At the r²SCAN level, MgScO(BO₃) (space group Pmc2₁, orthorhombic) shows a conventional cell volume (28 atoms) of 286.7 Å³.
According to r2SCAN+rVV10, Sn₂OF₂ (space group C2/m, monoclinic) has a conventional cell volume (Z = 4) of 360.6 Å³ and a volume per atom of 18.03 Å³.
According to GGA-PBEsol, Fe3AgAl2B3 (space group Cmcm) has a conventional cell volume (Z = 4) of 362.5 Å³.
At the PET-OMat-S (machine-learned potential) level, MnVCo₆Al₄ (space group I4/mmm, tetragonal) shows a conventional cell volume of 281.4 Å³ and a number of formula units Z of 2.
According to r2SCAN+D3(BJ), Y2CI2 (space group R-3m) has a conventional cell volume (hexagonal axes, Z = 3) of 404.7 Å³ and a volume per atom of 26.98 Å³.
According to SevenNet-l3i5+D3(BJ) (machine-learned potential), AgYF₂I₂ (space group R3m, rhombohedral) has a conventional cell volume (hexagonal axes) of 460.4 Å³, a number of atoms in the cell of 18 and a volume per atom of 25.58 Å³.
At the rev-vdW-DF2 level, V4Se3Te5 (space group P3m1) shows a conventional cell volume of 280.1 Å³ and a number of formula units Z of 1.
At the GGA-PBEsol level, ZnWO₄ (space group I4₁/a, tetragonal) (remark: doubtful: it relaxed to a cell whose proportions differ from the given one's by over 8%) shows a conventional cell volume of 262.2 Å³ and a number of atoms in the cell of 24.
According to r2SCAN+rVV10, ZrCuSi₂ (space group P4/nmm, tetragonal) has a conventional cell volume (8 atoms) of 122.9 Å³.
At the GGA-PBEsol level, Mg₃Zn₂S₃Se₂ (space group R3m, rhombohedral) shows a conventional cell volume (hexagonal axes, 30 atoms) of 675.8 Å³ and a volume per atom of 22.53 Å³.
According to GGA-PBEsol, LaAlO₃ (space group Imma, orthorhombic) has a conventional cell volume (20 atoms) of 215.8 Å³ and a volume per atom of 10.79 Å³.
At the r²SCAN level, Ba2SrCl6 (space group Immm) shows a conventional cell volume (18 atoms) of 566.5 Å³ and a volume per atom of 31.47 Å³.